Simulation summary

antifluorite Na2Se / DFT (PBEsol) / cell volume (12 atoms): 309.1 Å³
Tl2Zr4S (C2/m) / r2SCAN meta-GGA / unit cell volume: 307.0 Å³ / number of atoms in the cell: 14 / volume per atom: 21.93 Å³